Crystal & Symmetry & Functional & Remark & Result \\
\hline
KNiCl$_{3}$ (potassium trichloronickelate(II)) & P6$_{3}$cm & r2SCAN+U & - & volume of the conventional unit cell 723.6 Å³; number of formula units Z 6 \\
TlCuI2Br6 & P-1 & r2SCAN+rVV10 & - & volume of the conventional unit cell 313.2 Å³; number of atoms in the cell 10; volume per atom 31.32 Å³ \\
Nb$_{2}$O$_{5}$ (diniobium pentoxide) & P2/m & PET-OMat-S (machine-learned potential) & - & conventional cell volume (Z = 1) 101.1 Å³ \\
In2Al3NSb4 & R3m & PET-MAD-S 1.6 (machine-learned potential) & - & unit-cell volume (hexagonal axes, 30 atoms) 822.8 Å³; volume per atom 27.43 Å³ \\
Na$_{2}$TaNbO$_{6}$ & R-3 & DFT-r2SCAN & - & cell volume (hexagonal axes) 768.6 Å³; number of atoms in the cell 60 \\
BaMoPO6 & P312 & SevenNet-l3i5 (machine-learned potential) & not the ground state & unit-cell volume 127.6 Å³; number of formula units Z 1 \\
La$_{2}$NiMnO$_{6}$ (lanthanum nickel manganese oxide) & Fm-3m & DFT-r2SCAN & - & unit cell volume 456.0 Å³; number of atoms in the cell 40 \\
HfTaMo$_{2}$ & Fm-3m & DFT-r2SCAN & - & cell volume (16 atoms) 276.8 Å³ \\
cubic caesium manganese chloride & - & r2SCAN+U+rVV10 & - & unit cell volume (5 atoms) 132.1 Å³ \\
C$_{10}$H$_{8}$Br$_{2}$CuI$_{2}$N$_{2}$ & C2/c & r2SCAN+rVV10 & - & unit cell volume (Z = 4) 1457 Å³ \\
Hf$_{4}$ZrN$_{6}$ & C2/m & DFT-r2SCAN & - & unit cell volume (Z = 2) 274.1 Å³; volume per atom 12.46 Å³ \\
SnPb3STeSe2 & Pmm2 & DFT-r2SCAN & - & unit cell volume (Z = 1) 240.5 Å³; volume per atom 30.06 Å³ \\
TlCu$_{2}$S$_{2}$ & I4/mmm & DFT-r2SCAN & - & unit cell volume (Z = 2) 192.4 Å³; volume per atom 19.24 Å³ \\
Sr$_{2}$CaBiO$_{6}$ & R-3 & DFT-r2SCAN & - & volume of the conventional unit cell (hexagonal axes, 30 atoms) 455.7 Å³; volume per atom 15.19 Å³ \\
Cs$_{2}$SbCl$_{6}$ & I4$_{1}$/amd & HSEsol & - & volume of the conventional unit cell 2289 Å³; number of formula units Z 8; volume per atom 31.79 Å³ \\
WCrO$_{4}$ & Immm & PET-OMat-S (machine-learned potential) & doubtful: it relaxed to a cell whose proportions differ from the given one's by over 8% & cell volume V 135.3 Å³; number of atoms in the cell 12 \\
LiGeSi & R3m & DFT-PBE & - & cell volume V (hexagonal axes, 9 atoms) 172.9 Å³; volume per atom 19.21 Å³ \\
BaCdGeS$_{4}$ & Ama2 & r2SCAN+rVV10 & - & cell volume 738.4 Å³; number of formula units Z 4 \\
Pb2SnHfO6 & P4/mmm & SevenNet-l3i5 (machine-learned potential) & - & volume of the unit cell (10 atoms) 141.9 Å³; volume per atom 14.19 Å³ \\
CsKNa2Te2 & P4mm & r2SCAN+rVV10 & - & unit cell volume 223.7 Å³; number of formula units Z 1 \\
ScNbPSe$_{2}$ & R3m & optB88-vdW & - & cell volume (hexagonal axes, 15 atoms) 316.8 Å³ \\
NbW$_{2}$S$_{8}$ & P-3m1 & rev-vdW-DF2 & - & volume of the unit cell 262.0 Å³; number of formula units Z 1 \\
Au$_{2}$O$_{3}$ (gold sesquioxide) & Fdd2 & MACE-MPA-0 (machine-learned potential) & - & unit cell volume (Z = 8) 565.8 Å³; volume per atom 14.14 Å³ \\
Y$_{5}$LiIn$_{4}$ & P4/mmm & DFT-PBEsol & - & cell volume V 251.1 Å³; number of formula units Z 1; volume per atom 25.11 Å³ \\
Ta$_{2}$NbV$_{3}$AsP$_{5}$ & Cm & SevenNet-0 (machine-learned potential) & - & unit cell volume 361.2 Å³; number of formula units Z 2 \\
ZrNi$_{2}$In & P6$_{3}$/mmc & DFT-PBEsol & - & unit cell volume (Z = 2) 124.8 Å³ \\
Sc$_{2}$SbSe & R-3m & DFT-r2SCAN & - & conventional cell volume (hexagonal axes) 274.1 Å³; number of atoms in the cell 12 \\
KCuBr$_{2}$Cl & I4/mcm & r2SCAN+rVV10 & - & unit cell volume 503.4 Å³; number of formula units Z 4; volume per atom 25.17 Å³ \\
MgZnO2 & Pmn21 & PET-OMAD-S (machine-learned potential) & - & unit-cell volume 94.91 Å³; number of atoms in the cell 8 \\
HfS$_{2}$ (hafnium(IV) sulfide) & P4$_{2}$/nmc & DFT-PBE & - & cell volume V (Z = 2) 123.8 Å³; volume per atom 20.64 Å³ \\
Ca2SnS3 & P-3m1 & DFT-HSE06 & - & unit cell volume 143.3 Å³; number of formula units Z 1 \\
Ru$_{4}$IrPtNi$_{2}$Al$_{8}$ & Fmm2 & DFT-PBEsol & - & cell volume (Z = 4) 831.2 Å³ \\